compound  space group  case  functional  magnetic moment [μB/atom]
Sb2TeS2  R3m  -  HSE06+D3  0.00
Mo3 Nb2 O14  Pm  -  r2SCAN  0.00
K6 O12 Si4 Sr1  C2/m  -  PBEsol  0.00
hexagonal MnFeGe  -  under uniaxial strain of +3% in the [11̄00] direction  optB88-vdW  1.42
Mn1 Mo1 O6 Sr2  I4/m  -  r2SCAN+U  0.00
Al1 Co2 Ge1  P4/mmm  -  LDA (VWN)  0.23
C5 Mo3 V3  Cm  -  r2SCAN  0.00
Mg2 Sb2 Sr1  P3̄m1  -  r2SCAN+rVV10  0.00
Cu2 Mg1 Si1 Te4  I4̄  -  r2SCAN+rVV10  0.00
Se4 Ti5  I4/m  -  r2SCAN  0.00
N1 Na2  Immm  -  optB86b-vdW  0.00
Br6 Co1 Sn1  R3̄  -  MN15  0.38